When SnCr3O8 (Pmmm) is calculated with DFT-PBE (remark: another spin order may be lower), the net moment per formula unit is 6.0 μB.